Calculations on W on In's site in amorphous InGaZnO4 with HSE06 (remark: this method missed its lab check; a learned potential made the glass) yield a standard deviation of the site distribution of vertical levels for the +2 to +3 transition, referenced to the valence band top of 0.17 eV and a standard deviation of the site distribution of vertical levels for the +1 to +2 transition, referenced to the valence band top of 0.13 eV.
With HSE06, we obtain for the Cu interstitial (Cu(i)) in a-Sn–O (33.3 at.% Sn and 66.7 at.% O) (remark: this method missed its lab check; a learned potential made the glass; often inside a band) a standard deviation of the site distribution of vertical levels for the +2 to +3 transition, referenced to the valence band top of 0.22 eV.
With HSE06, we obtain for a substitutional Li impurity at the Zr site (Li(Zr)) in a-Zr–O (33.3 at.% Zr and 66.7 at.% O) (remark: this method missed its lab check; a learned potential made the glass) a standard deviation of the site distribution of vertical levels for the -2 to -3 transition, referenced to the valence band top of 0.18 eV.
With HSE06, we obtain for an O interstitial (O(i)) in a-W–O (25 at.% W and 75 at.% O) (remark: this method missed its lab check; a learned potential made the glass; often inside a band) a standard deviation of the site distribution of vertical levels for the +1 to 0 transition, referenced to the valence band top of 0.35 eV.
Calculations on a vacant O site (Va(O)) in a-La–Al–O (20 at.% La, 20 at.% Al and 60 at.% O) with HSE06 (remark: this method missed its lab check; a learned potential made the glass; only 3 of 6 sites gave a value) yield a standard deviation of the site distribution of vertical levels for the -2 to -1 transition, referenced to the valence band top of 0.61 eV.
Calculations on the C interstitial (C(i)) in a-Si–N–O (36.4 at.% Si, 18.2 at.% N and 45.5 at.% O) with HSE06 (remark: this method missed its lab check in oxides; a learned potential made the glass; HSE06 spreads holes too much in silica; often inside a band) yield a standard deviation of the site distribution of vertical levels for the +1 to +2 transition, referenced to the valence band top of 0.90 eV and a standard deviation of the site distribution of vertical levels for the -1 to -2 transition, referenced to the valence band top of 0.88 eV.
With HSE06, we obtain for a substitutional C impurity at the O site (C(O)) in a-Ta–O (28.6 at.% Ta and 71.4 at.% O) (remark: this method missed its lab check; a learned potential made the glass; only 3 of 6 sites gave a value) a standard deviation of the site distribution of vertical levels for the +2 to +1 transition, referenced to the valence band top of 0.12 eV.
With HSE06, we obtain for a substitutional Yb impurity at the La site (Yb(La)) in a-La–Si–O (18.2 at.% La, 18.2 at.% Si and 63.6 at.% O) (remark: this method missed its lab check; a learned potential made the glass) a standard deviation of the site distribution of vertical levels for the 0 to -1 transition, referenced to the valence band top of 0.26 eV and a standard deviation of the site distribution of vertical levels for the -1 to 0 transition, referenced to the valence band top of 0.31 eV.
With HSE06, we obtain for a substitutional Pt impurity at the Ga site (Pt(Ga)) in a-Ga–O (40 at.% Ga and 60 at.% O) (remark: this method missed its lab check; a learned potential made the glass; only 3 of 6 sites gave a value) a standard deviation of the site distribution of vertical levels for the +1 to 0 transition, referenced to the valence band top of 0.57 eV.
Calculations on interstitial Cu in amorphous In2O3 with HSE06 (remark: this method missed its lab check; a learned potential made the glass) yield a standard deviation of the site distribution of vertical levels for the +3 to +2 transition, referenced to the valence band top of 0.10 eV and a standard deviation of the site distribution of vertical levels for the +1 to +2 transition, referenced to the valence band top of 0.48 eV.
Calculations on H on O's site in amorphous Al2SiO5 with HSE06 (remark: this method missed its lab check; a learned potential made the glass; HSE06 spreads holes too much in silica; only 2 of 6 sites gave a value) yield a standard deviation of the site distribution of vertical levels for the -1 to 0 transition, referenced to the valence band top of 0.11 eV.
With HSE06, we obtain for the Ag interstitial (Ag(i)) in a-Zr–Si–O (16.7 at.% Zr, 16.7 at.% Si and 66.7 at.% O) (remark: this method missed its lab check; a learned potential made the glass) a standard deviation of the site distribution of vertical levels for the +2 to +1 transition, referenced to the valence band top of 0.21 eV, a standard deviation of the site distribution of vertical levels for the 0 to +1 transition, referenced to the valence band top of 0.54 eV, a standard deviation of the site distribution of vertical levels for the 0 to -1 transition, referenced to the valence band top of 0.31 eV and a standard deviation of the site distribution of vertical levels for the -1 to 0 transition, referenced to the valence band top of 1.09 eV.
Calculations on a substitutional C impurity at the N site (C(N)) in a-Hf–Si–N–O (18.2 at.% Hf, 18.2 at.% Si, 18.2 at.% N and 45.5 at.% O) with HSE06 (remark: this method missed its lab check in oxides; a learned potential made the glass; only 2 of 6 sites gave a value) yield a standard deviation of the site distribution of vertical levels for the +1 to 0 transition, referenced to the valence band top of 1.44 eV.
Calculations on a substitutional Te impurity at the Al site (Te(Al)) in a-Al–O (40 at.% Al and 60 at.% O) with HSE06 (remark: this method missed its lab check; a learned potential made the glass; often inside a band) yield a standard deviation of the site distribution of vertical levels for the +2 to +3 transition, referenced to the valence band top of 0.25 eV and a standard deviation of the site distribution of vertical levels for the +1 to 0 transition, referenced to the valence band top of 0.29 eV.
Calculations on interstitial F in amorphous HfAl2O5 with HSE06 (remark: this method missed its lab check; a learned potential made the glass) yield a standard deviation of the site distribution of vertical levels for the 0 to -1 transition, referenced to the valence band top of 0.35 eV.
Calculations on Y on Sn's site in amorphous ZnSnO3 with HSE06 (remark: this method missed its lab check; a learned potential made the glass) yield a standard deviation of the site distribution of vertical levels for the 0 to -1 transition, referenced to the valence band top of 0.26 eV.